We ran r²SCAN on Nb2PtGa in P4/mmm and found that its distance to the convex hull is 91 meV/atom, its crystal binding energy relative to isolated atoms is 5.86 eV per atom, its density of states at the Fermi energy is 0.73 per eV per atom, its Sommerfeld constant without mass enhancement is 6.88 mJ/(mol K²), its crystal density is 11.5 g/cm³ and its formation energy per atom including spin-orbit coupling is -0.513 eV per atom.
When Mn3PaO6 in #1 is calculated with harmonic phonons (r2SCAN, with PBEsol+U's Born charges), the ω_upper/ω_lower of the lowest phonon gap (r2SCAN, 1 if none) is 1.08, the DFT-r2SCAN zero point energy is 57.0 meV/atom, the r²SCAN-calculated S_vib at 298 K is 220 J/(mol K) and the harmonic vibrational heat capacity at 298 K calculated with r2SCAN is 203 J/(mol K).